First-principles data

Pt₂Cu (space group Cmcm) by r2SCAN => ρλ along the worst axis 14.6 ×10⁻¹⁶ Ω m²
CsTb(CO₃)₂ (space group C2/c) by r2SCAN => n-type DOS effective mass 1.2 m_e, effective DOS Nc (T = 300 K) 3.2e+19 per cm³, ΔE to next CB 0.24 eV, mh* 3.5 m_e, DOS effective mass m*_DOS (holes) 5.9 m_e, VB effective density of states at 300 K 3.6e+20 per cm³
ThPd₆Pb (space group P4/mmm) by r2SCAN => DOS at the Fermi level (SOC included) 0.19 per eV per atom
ordered Mg₀.₅Zn₀.₅Se (space group Pmn2₁), neutral vacancy on the Se sublattice (V_{Se}), site 2a at 0 0.38 0.26, Se-rich by r²SCAN+rVV10 => ΔEf 4.01 eV